ThCa2Si8O20 [I422], Th-on-Ca antisite (Th(Ca)), in the growth that favours it most by r²SCAN with HSE06 band edges (remark: further charges may be stable) → defect formation energy E^f for a mid-gap Fermi level -0.05 eV
CaCuSb [P63/mmc], V on Cu's site, in the growth that favours it most by r²SCAN with HSE06 band edges → defect formation energy E^f for a mid-gap Fermi level 1.50 eV